DFT results

compound & symmetry & method & remark & result \\
\hline
Ti$_3$HfS$_2$Se$_4$Te$_2$ & Cm & r2SCAN+D3(BJ) & - & cell volume 568.3 Å³; number of formula units Z 2 \\
CoMn$_4$Ti$_5$ & P4/mmm & DFT (r2SCAN) & doubtful & cell volume 134.0 Å³; number of formula units Z 1 \\
Th$_3$Li$_2$As$_2$O$_4$ & I4/mmm & DFT (r2SCAN) & - & cell volume V (22 atoms) 370.0 Å³; volume per atom 16.82 Å³ \\
Pd & Fm-3m & r2SCAN+D3 & - & volume of the unit cell 58.80 Å³; number of atoms in the cell 4; volume per atom 14.70 Å³ \\
SnPd$_2$Li & Fm-3m & MACE-MPA-0 (machine-learned potential) & - & unit cell volume (16 atoms) 255.8 Å³ \\
Sc$_3$GeTe$_2$ & C2/c & DFT-PBEsol & - & unit cell volume 553.5 Å³; number of formula units Z 4 \\
L12 MnNi$_3$ & Pm-3m & AM05 & - & conventional cell volume (Z = 1) 42.87 Å³ \\
AlBP$_2$ & P-4m2 & DFT (r2SCAN) & - & volume of the unit cell 63.35 Å³; number of formula units Z 1 \\
Sb$_4$SeTe$_5$ & P2/m & PET-OMat-S+D3(BJ) (machine-learned potential) & - & unit cell volume 308.6 Å³; number of formula units Z 1; volume per atom 30.86 Å³ \\
YPoBr & Pmmn & r2SCAN+rVV10 & - & unit cell volume 216.5 Å³; number of formula units Z 2 \\
AlSrSiH & P3m1 & DFT (LDA) & - & unit cell volume 71.54 Å³; number of atoms in the cell 4; volume per atom 17.89 Å³ \\
Sc₂Sb₂SeSTe₄ & Imm2 & PET-OMat-S (machine-learned potential) & - & volume of the unit cell 578.0 Å³; number of formula units Z 2 \\
Ga$_3$PdSr$_2$ & P-6m2 & DFT (r2SCAN) & - & unit cell volume (6 atoms) 151.4 Å³ \\
CdZnTe2 & P3m1 & DFT (r2SCAN) & - & unit cell volume 127.5 Å³; number of atoms in the cell 4 \\
InNaGeAs & R-3m & r2SCAN+rVV10 & - & unit-cell volume (hexagonal axes, 24 atoms) 603.1 Å³ \\
NbTaSe$_5$ & Cmcm & DFT-PBE & - & unit cell volume (28 atoms) 1123 Å³ \\
rock-salt SiC & Fm-3m & PET-MAD-S 1.6 (machine-learned potential) & - & unit cell volume (8 atoms) 65.65 Å³ \\
YNiAg & Cmcm & DFT (r2SCAN) & - & conventional cell volume (Z = 4) 228.2 Å³; volume per atom 19.02 Å³ \\
SrMgBeN2 & I4mm & MACE-MPA-0 (machine-learned potential) & - & unit cell volume 145.5 Å³; number of atoms in the cell 10; volume per atom 14.55 Å³ \\
Cu11P3 & Amm2 & DFT (r2SCAN) & - & cell volume (Z = 2) 329.3 Å³ \\
Al$_2$GaInO$_6$ & Cm & DFT-PBEsol & - & volume of the conventional unit cell 218.6 Å³; number of formula units Z 2 \\
PtRuNi₂Si₄ & Pm & SevenNet-l3i5 (machine-learned potential) & - & unit-cell volume 108.0 Å³; number of formula units Z 1 \\
In$_4$S$_3$SeTe$_2$ & R3m & DFT (LDA) & - & volume of the unit cell (hexagonal axes) 731.6 Å³; number of formula units Z 3 \\
A15 Nb3Al & Pm-3n & PET-OMat-S (machine-learned potential) & - & volume of the unit cell 141.7 Å³; number of formula units Z 2 \\